Simulation summary

amorphous Si<sub>0.4</sub>N<sub>0.4</sub>O<sub>0.2</sub>, silicon-site palladium (PdSi), mean over sites
functional: HSE06
remark: this method missed its lab check in oxides; a learned potential made the glass; only 3 of 6 sites gave a value
vertical level below conduction band (charge 0 to +1): 5.02 eV